First-principles data

Crystal & Symmetry & Theory & Remark & Result \\
\hline
MnPd & C2/m & DFT (PBE) & not the ground state & cell volume V 122.1 Å³; number of atoms in the cell 8; volume per atom 15.27 Å³ \\
monoclinic BaMgF2Br2 & Cm & RPBE & - & cell volume V (24 atoms) 627.4 Å³; volume per atom 26.14 Å³ \\
orthorhombic MgCu2TiTe4 & Amm2 & DFT (PBEsol) & - & cell volume V (Z = 2) 448.6 Å³ \\
monoclinic NaLiNi2O4 & C2/m & r2SCAN+U & - & cell volume V 145.4 Å³; number of formula units Z 2; volume per atom 9.090 Å³ \\
hexagonal Li3Cl2Br & P-6m2 & MS2 & - & cell volume V 108.5 Å³; number of atoms in the cell 6 \\
orthorhombic Rh2CuAl & Pmm2 & PET-OMat-S (machine-learned potential) & - & cell volume V 54.14 Å³; number of formula units Z 1 \\
tetragonal SnSiGe2 & P-4m2 & DFT (PBEsol) & - & cell volume V 98.48 Å³; number of formula units Z 1 \\
tetragonal Nb7Si & I4/mmm & DFT (PBEsol) & - & cell volume V 271.2 Å³; number of atoms in the cell 16 \\